- francium bismuth fluoride (Fr₂BiF₆) (space group P3̄m1, #164): r2SCAN shifted to the HSE06 gap direct-transition absorption coefficient α(589 nm) 0.00 per μm
- RaPo (space group Fm3̄m, #225): r2SCAN+rVV10 shifted to the HSE06 gap direct-transition absorption coefficient α(589 nm) 0.00 per μm, ideal PCE at 0.5 μm absorber thickness (direct transitions only) 17.0 %
- Sr2AuP (space group Fm-3m): r2SCAN+rVV10 shifted to the HSE06 gap direct-transition absorption coefficient α(589 nm) 48 per μm, ideal PCE at 0.5 μm absorber thickness (direct transitions only) 19.7 %
- SrIrF6 (space group Fm-3m): r2SCAN shifted to the HSE06 gap direct-transition absorption coefficient α(589 nm) 0.034 per μm, ideal PCE at 0.5 μm absorber thickness (direct transitions only) 0.9 %
- barium gold arsenide (Ba₂AuAs) (space group Fm3̄m, #225): r2SCAN+rVV10 shifted to the HSE06 gap direct-transition absorption coefficient α(589 nm) 41 per μm, ideal PCE at 0.5 μm absorber thickness (direct transitions only) 22.1 %
- rocksalt CaPo: r2SCAN shifted to the HSE06 gap with spin–orbit coupling direct-transition absorption coefficient α(589 nm) 2.5 per μm, ideal PCE at 0.5 μm absorber thickness (direct transitions only) 16.8 %
- (NH₄)₂TeBr₆ (space group Fm3̄m, #225): r2SCAN+rVV10 shifted to the HSE06 gap direct-transition absorption coefficient α(589 nm) 0.00 per μm, ideal PCE at 0.5 μm absorber thickness (direct transitions only) 7.6 %
- pyrite-type CdSe₂: r2SCAN+rVV10 shifted to the HSE06 gap direct-transition absorption coefficient α(589 nm) 14 per μm, ideal PCE at 0.5 μm absorber thickness (direct transitions only) 23.0 %
- pyrochlore Lu₂Ru₂O₇: r2SCAN shifted to the HSE06 gap direct-transition absorption coefficient α(589 nm) 9.2 per μm, ideal PCE at 0.5 μm absorber thickness (direct transitions only) 21.2 %
- cubic K₃Bi (space group Fm3̄m, #225): r2SCAN+rVV10 shifted to the HSE06 gap direct-transition absorption coefficient α(589 nm) 17 per μm, ideal PCE at 0.5 μm absorber thickness (direct transitions only) 24.3 %